Within r²SCAN, Ba$_{2}$CuO$_{2}$F$_{2}$ (I4/mmm, No. 139) is found to have a K/G of 2.22, a v$_{l}$ of 4.83 km/s, a transverse wave speed c$_{T}$ of 2.56 km/s, a Debye sound velocity v$_{D}$ of 2.86 km/s, a Debye temperature T$_{D}$ of 338 K and a minimum lattice thermal conductivity of 0.87 W/m-K.
Within r2SCAN+rVV10, AuScSnTe$_{3}$ (P2$_{1}$/m, No. 11) is found to have a m$_{h}$* along b of 0.18 m₀, a [10$\bar{1}$] hole mass of 0.29 m₀ and a hole effective mass along a direction 15° from [101] of 0.78 m₀.